When Al7Ge2Si7 [P3m1] is calculated with MACE-MPA-0 (machine-learned potential), the volume of the conventional unit cell (Z = 1) is 367.1 Å³ and the volume per atom is 22.94 Å³. When AlZr3Hf4 [P-6m2] is calculated with GGA-PBEsol, the volume of the conventional unit cell (Z = 1) is 168.8 Å³. When rock-salt TiN [Fm-3m] is calculated with r²SCAN, the volume of the conventional unit cell (8 atoms) is 76.25 Å³. We ran r2SCAN+D3(BJ) on C3Te2 [Cmce] (remark: doubtful) and found that its volume of the conventional unit cell (20 atoms) is 517.3 Å³.